Task: estimate the r²SCAN+rVV10 result for C₁₆H₉N₃O₂S₂ [P2₁].
Answer: volume per atom 11.1 Å3/atom